Simulation summary

DFT-HSE06 gives interstitial H in double perovskite La₂MgTiO₆ (remark: further charges may be stable) a (+/−) thermodynamic transition level above the valence band edge of 4.15 eV and a (+/−) thermodynamic transition level below the conduction band edge of 0.79 eV.